DFT results

Formula & Space group & Theory & Debye temperature [K] & experiment \\
\hline
rhombohedral boron subphosphide (B$_{6}$P) & R$\bar{3}$m, rhombohedral & B3LYP & 1409 & Debye temperature 1160 K (boron carbide type, from elastic constants, sound velocities) \\